Computed values

Task: estimate the r²SCAN result for intermetallic La8RhCu2 (space group C2/m).
Answer: DOS(EF) 0.81 per eV per atom

Task: estimate the r²SCAN result for intermetallic MoRh2Pt4 (space group C2/m).
Answer: DOS(EF) 0.83 per eV per atom

Q: What does r2SCAN+rVV10 give for La3SbN (space group P63/mmc)?
A: The DOS(EF) is 0.60 per eV per atom.

Task: estimate the r²SCAN result for intermetallic La2Ni2Pt5In (space group P4/mbm).
Answer: DOS(EF) 0.70 per eV per atom

Q: What does r²SCAN give for Cu3GeSe2S2 (space group C2)?
A: The DOS(EF) is 0.56 per eV per atom.

Task: estimate the r²SCAN result for barium strontium aluminum silicide (BaSrAl2Si2) (space group P-3m1).
Answer: DOS(EF) 0.42 per eV per atom

Q: What does r²SCAN give for magnesium rhodium antimonide (Mg2Rh3Sb) (space group P-3m1)?
A: The DOS(EF) is 0.35 per eV per atom.

Task: estimate the r²SCAN result for scandium cobalt phosphide (ScCo3P2) (space group C2/m).
Answer: DOS(EF) 0.34 per eV per atom

Q: What does r²SCAN give for Dy6Ni2Ga (space group Immm)?
A: The DOS(EF) is 0.82 per eV per atom.

Task: estimate the r²SCAN result for gadolinium ruthenium boride (Gd2RuB6) (space group Pbam).
Answer: DOS(EF) 0.065 per eV per atom

Q: What does r2SCAN+rVV10 give for La5PSe4 (space group I4/mmm)?
A: The DOS(EF) is 0.53 per eV per atom.

Q: What does r²SCAN give for intermetallic ScTa2Ru (space group Immm)?
A: The DOS(EF) is 0.70 per eV per atom.

Q: What does r²SCAN give for strontium copper antimonide (SrCu6Sb2) (space group P4/mmm)?
A: The DOS(EF) is 0.32 per eV per atom.

Q: What does r²SCAN give for intermetallic Ca2Pt4Ga3Al (space group P-4m2)?
A: The DOS(EF) is 0.41 per eV per atom.

Task: estimate the r²SCAN result for intermetallic V5W6Mo (space group Immm).
Answer: DOS(EF) 0.57 per eV per atom

Task: estimate the r²SCAN result for intermetallic Ti2MnCo (space group Fm-3m).
Answer: DOS(EF) 0.28 per eV per atom